DFT results

compound & space group & case & method & μ$_{h}$ (AMSET, 900 K) [cm²/Vs] & AMSET hole mobility along the second-best axis at 900 K [cm²/Vs] & fraction of hole scattering due to polar phonons in the pure crystal at 900 K [%] & hole POP scattering rate at 900 K (undoped crystal) [per ps] & μ$_{p}$ from AMSET at 900 K and 10¹⁹ holes/cm³ [cm²/Vs] & AMSET-predicted p-type electrical conductivity at a carrier density of 10¹⁹ cm⁻³ and T = 900 K [S/cm] \\
\hline
Ga5Sb4P & I-4 & temperature: 900, bands: hse06, carriers: holes, doping: 19 & AMSET without the carriers' screening of phonons (r2SCAN's bands fitted to HSE06's, with spin-orbit coupling) & 147 & 150 & 77 & 22.5 & 106 & 170 \\